IrCu (P-6m2); PET-OMat-S (machine-learned potential); minimum optical phonon frequency ω_min at the Γ point (imaginary modes negative) 95.05 1/cm
c-BN, (001) in-plane biaxial strain of -3%; PBE+D3(BJ); minimum optical phonon frequency ω_min at the Γ point (imaginary modes negative) 1092 1/cm